DFT results

Compound, Symmetry, Case, Method, Remark, Result
"amorphous Al2O3-HfO2-La2O3 (31.9 mol% HfO2 and 13.4 mol% La2O3, balance Al2O3)", -, -, r2SCAN+rVV10, a learned potential made the glass, material density 5.25 g cm⁻³
Zn16GeSi16Sb31, C2, -, HSEsol, -, D_calc 5.20 g cm⁻³; energy relative to competing phases 52 meV atom⁻¹
V3Mn2Ru, P-3m1, -, r2SCAN meta-GGA, -, D_calc 7.47 g cm⁻³; cohesive energy 4.72 eV atom⁻¹; density of states at the Fermi level 0.536 per eV per atom
Pt2SiAs, P21/m, -, r2SCAN meta-GGA, -, D_calc 11.95 g cm⁻³; energy relative to competing phases 163 meV atom⁻¹; cohesive energy 5.25 eV atom⁻¹; density of states at the Fermi level 0.37 per eV per atom
Ti2WN4, Cmmm, -, r2SCAN meta-GGA, -, D_calc 7.47 g cm⁻³; cohesive energy 6.38 eV atom⁻¹; density of states at the Fermi level 0.36 per eV per atom
RuTa2O7, Pnna, -, r2SCAN+rVV10, -, D_calc 8.31 g cm⁻³; energy relative to competing phases 87 meV atom⁻¹; cohesive energy 6.81 eV atom⁻¹
Zr7B8N3, P-3m1, -, r2SCAN meta-GGA, -, D_calc 6.50 g cm⁻³; energy relative to competing phases 17 meV atom⁻¹; cohesive energy 7.11 eV atom⁻¹; density of states at the Fermi level 0.19 per eV per atom
Ca2Mn2SbAsH2, P21/m, 2/2 superlattice, DFT (PBEsol), not the ground state, D_calc 5.180 g cm⁻³; avg. NN distance rNN 2.325 Å; lattice constant a 7.801 Å; lattice parameter b 3.876 Å; c-axis lattice parameter 8.243 Å; conventional unit-cell parameter β 90.00 degrees
Sr2CaTi3O9, P4/mmm, -, r2SCAN meta-GGA, -, D_calc 4.74 g cm⁻³; energy relative to competing phases 23 meV atom⁻¹; cohesive energy 6.44 eV atom⁻¹
Nd2Ho2Ir3, R-3m, -, r2SCAN meta-GGA, -, D_calc 12.21 g cm⁻³; energy relative to competing phases -3 meV atom⁻¹; density of states at the Fermi level 0.38 per eV per atom
Ca3IrAg, Fmmm, -, r2SCAN meta-GGA, -, D_calc 5.47 g cm⁻³
"amorphous ZrO2-Ta2O5-Al2O3 (17.2 mol% Ta2O5 and 10.2 mol% Al2O3, balance ZrO2)", -, -, r2SCAN+rVV10, a learned potential made the glass, material density 6.02 g cm⁻³
Co7Ir, Fm-3m, -, r2SCAN meta-GGA, -, D_calc 10.91 g cm⁻³; cohesive energy 5.01 eV atom⁻¹; density of states at the Fermi level 0.68 per eV per atom
YAgO2, R-3m, -, r2SCAN meta-GGA, -, D_calc 5.76 g cm⁻³; energy relative to competing phases -6 meV atom⁻¹; cohesive energy 5.64 eV atom⁻¹
Sr2GaRuO6, Fm-3m, -, r2SCAN meta-GGA, -, D_calc 6.18 g cm⁻³
ordered GeTe0.75Se0.25, R3m, -, r2SCAN+rVV10, -, D_calc 5.92 g cm⁻³; energy relative to competing phases 47 meV atom⁻¹; cohesive energy 3.37 eV atom⁻¹
Cs3Cd2F7, I4/mmm, -, optB86b-vdW, -, D_calc 5.27 g cm⁻³; energy relative to competing phases 0 meV atom⁻¹
amorphous Al0.51Hf0.26Si0.23O1.06N0.46, -, -, r2SCAN+rVV10, a learned potential made the glass, material density 5.085 g cm⁻³; E 160.528 GPa; average cation CN 4.705; avg. bond length 1.907 Å; energy of formation -2.654 eV atom⁻¹
amorphous Hf0.71Si0.29O2, -, -, r2SCAN+rVV10, a learned potential made the glass, material density 7.130 g cm⁻³; E 113.834 GPa; average cation CN 5.567; avg. bond length 2.000 Å; energy of formation -3.481 eV atom⁻¹
BiNi2AlO6, P-1, -, r2SCAN+U+rVV10, -, D_calc 6.77 g cm⁻³; energy relative to competing phases 40 meV atom⁻¹
Y5InGe2, I4/mcm, -, r2SCAN meta-GGA, -, D_calc 5.48 g cm⁻³
CuMnTeO6, Pc, -, r2SCAN meta-GGA, -, D_calc 6.11 g cm⁻³; energy relative to competing phases 4 meV atom⁻¹; cohesive energy 4.22 eV atom⁻¹
BaAu2SiTe4, I222, -, r2SCAN meta-GGA, -, D_calc 6.593 g cm⁻³; avg. NN distance rNN 2.695 Å; lattice constant a 7.181 Å; lattice parameter b 8.467 Å; c-axis lattice parameter 8.862 Å; average distance from the Si site to its 4 nearest neighbors 2.540 Å
Cu6Sn, P3, -, r2SCAN meta-GGA, -, D_calc 8.23 g cm⁻³; energy relative to competing phases 28 meV atom⁻¹; cohesive energy 3.78 eV atom⁻¹; density of states at the Fermi level 0.27 per eV per atom